Simulation summary

Compound  Space group  Theory  Remark  Result
LaAuAl  P-6m2  SevenNet-0 (machine-learned potential)  -  volume of the unit cell (3 atoms) 73.36 Å³; volume per atom 24.45 Å³
Pt2CoAl2  I4/mmm, #139  HSE06  -  unit cell volume (10 atoms) 145.3 Å³
HfZr3Pt2  P4mm, #99  r2SCAN+rVV10  -  unit cell volume 117.3 Å³; number of formula units Z 1; volume per atom 19.56 Å³
Ti3N2S2  P-3m1, #164  r2SCAN  -  conventional cell volume (Z = 1) 93.87 Å³
Cd2Zn5Te7  R3m, #160  r2SCAN  -  cell volume (hexagonal axes) 1277 Å³; number of formula units Z 3; volume per atom 30.40 Å³
In3Ga4Al5As12  I-4, #82  r2SCAN  -  unit cell volume (Z = 2) 1156 Å³
α-beryllium bromide  -  PBE+D3(BJ)  -  unit cell volume (12 atoms) 315.5 Å³
LiInMn4Rh6  I4/mmm, #139  PBEsol  -  conventional cell volume (Z = 2) 327.8 Å³
Ca3PbH2  Cmcm, #63  r2SCAN  -  unit cell volume (Z = 4) 534.2 Å³; volume per atom 22.26 Å³
MgZn3O4  Cc, #9  rigid-ion Morse (force field)  -  unit-cell volume 375.5 Å³; number of formula units Z 4
BaMgSn  P63/mmc, #194  r2SCAN  -  volume of the unit cell (Z = 2) 210.1 Å³
Hg2TeBr3  P21/c, #14  r2SCAN+rVV10  -  unit cell volume 737.5 Å³; number of atoms in the cell 24
ScPd2Ga  P63/mmc, #194  r2SCAN  -  conventional cell volume (Z = 2) 135.7 Å³
K2Ni3Se4  Fddd, #70  PBE  -  cell volume 1748 Å³; number of formula units Z 8
molybdenum (Mo)  -  revPBE  -  cell volume 31.79 Å³; number of atoms in the cell 2; volume per atom 15.90 Å³
K2Tl2OBr2  I4/mmm  rev-vdW-DF2  -  unit cell volume 457.1 Å³; number of formula units Z 2
Sm2Mn3Sb4S12  C2/m  SCAN  -  cell volume (42 atoms) 922.3 Å³; volume per atom 21.96 Å³
Na3MnBr6  C2/c, #15  r2SCAN+U+rVV10  -  unit cell volume (40 atoms) 1132 Å³
ScGaO3  C2/m  MACE-MPA-0+D3(BJ) (machine-learned potential)  -  volume of the unit cell 238.1 Å³; number of formula units Z 4
TiTaGe  P-62m, #189  optPBE-vdW  -  cell volume V (9 atoms) 149.3 Å³
Rh2TaSn  I4/mmm, #139  r2SCAN  -  unit-cell volume (Z = 2) 128.6 Å³
Ti3TaMn4  Pmmm  r2SCAN  -  unit-cell volume 110.1 Å³; number of formula units Z 1
ScSb3Se2Te4  R3m, #160  rVV10  -  unit cell volume (hexagonal axes, 30 atoms) 935.3 Å³
KFeBr3  Pnma, #62  r2SCAN  -  cell volume (Z = 4) 557.4 Å³
Ag4TiTe3S  Cm, #8  r2SCAN+rVV10+SOC  -  unit cell volume (Z = 2) 482.6 Å³
YAl5N6  P-3m1, #164  rev-vdW-DF2  -  unit cell volume 113.0 Å³; number of formula units Z 1
InGaAsSb  P4mm  PBEsol  -  cell volume 100.7 Å³; number of formula units Z 1
Pt4Ag2SeS5  Cm  HSE06  -  unit cell volume 465.2 Å³; number of atoms in the cell 24; volume per atom 19.38 Å³
TlSe-type thallium monosulfide  -  rev-vdW-DF2  -  conventional cell volume (16 atoms) 420.3 Å³
WFe2  P63/mmc  PBEsol  doubtful  volume of the conventional unit cell 141.2 Å³; number of formula units Z 4
CuTaGe  I4/mmm, #139  r2SCAN+SOC  -  cell volume V (12 atoms) 175.1 Å³; volume per atom 14.59 Å³
MnWIr6  P-6m2, #187  PBEsol  not the ground state  cell volume V (8 atoms) 111.4 Å³